Calculated properties

Compound & Space group & Functional & ΔE_hull [meV per atom] & Cohesive energy [eV atom⁻¹] & Density of states at the Fermi level [per eV per atom] & Band value of the electronic specific heat coefficient [mJ/(mol K²)] & D_calc [g cm⁻³] \\
\hline
NaCl3 & Pm-3n & r2SCAN meta-GGA & 325 & 2.02 & 0.36 & 3.36 & 2.64 \\